DFT results

CaTm2O4 in Pnma, #62 was studied in HSE, where its volume of the conventional unit cell (Z = 4) equals 371.6 Å³.
Within GGA-PBEsol, Sc4Ir3Ag in R-3m, #166 is found to have a volume of the conventional unit cell (hexagonal axes) of 404.9 Å³ and a number of atoms in the cell of 24.
Within r²SCAN+rVV10, C8H8CuN4NaO2Se4 in P21/c, #14 is found to have a volume of the conventional unit cell of 714.0 Å³ and a number of atoms in the cell of 56.
NaAgClBr in R3m was studied in GGA-PBE, where its volume of the conventional unit cell (hexagonal axes, Z = 3) equals 292.7 Å³.
Within revTPSS, Sn5Ge3Si2 in Cm, #8 is found to have a volume of the conventional unit cell of 550.0 Å³ and a number of atoms in the cell of 20.
MgRhNiIn in F-43m was studied in r²SCAN, where its volume of the conventional unit cell equals 240.5 Å³ and its number of formula units Z equals 4.
Within GGA-PBE, In5AlP6 in Cm is found to have a volume of the conventional unit cell (24 atoms) of 608.5 Å³ and a volume per atom of 25.35 Å³.
YHfAs in P4/nmm was studied in optB88-vdW, where its volume of the conventional unit cell equals 132.7 Å³, its number of atoms in the cell equals 6 and its volume per atom equals 22.12 Å³.